Calculated properties

HSE06 gives a neutral P vacancy in InAlPAs in I212121 (32-atom cell, from the pure elements) (remark: doubtful: it includes the strain energy of another functional's geometry) a formation energy of 3.5 eV.

HSE06 predicts that the neutral N vacancy (V_{N}) (4-fold site) in Hf4N5 in I4/m, #87 (36-atom cell, N-rich growth conditions) (remark: doubtful: it includes the strain energy of another functional's geometry) has a formation energy of 3.5 eV.

vdW-DF-C09 predicts that a neutral Sr vacancy in Sr2ScNbO6 in C2/m (30-atom cell, from the pure elements) (remark: doubtful: it includes the strain energy of another functional's geometry) has a formation energy of 9.8 eV.